RbAgMoCl6 [P312] / r²SCAN+U+rVV10 / electron density-of-states effective mass: 0.94 mₑ / effective density of states in the conduction band at 300 K: 2.3e+19 per cm³ / energy separation to the next conduction band of the same spin: 2.95 eV / energy offset to the CBM of the other spin channel: 1.74 eV / valence-band hole effective mass: 4.9 mₑ / density of states effective mass of holes: 3.7 mₑ
amorphous Si73H16B11 at 2.262 g/cm³ / r²SCAN+rVV10 (remark: a learned potential made the glass) / 300 K min. thermal conductivity (Cahill-Pohl): 1.2 W/mK / Cahill-Pohl lower limit to the thermal conductivity at high T: 1.4 W/mK / longitudinal sound velocity: 7.66 km/s / transverse elastic wave velocity: 4.35 km/s
SiBr3 [R-3] / PBEsol+D3 / hole effective mass (harmonic mean over directions): 1.636 mₑ
ordered Mg0.5Cd0.5O [I-42d] / HSE06 / heat of formation: -1.85 eV atom⁻¹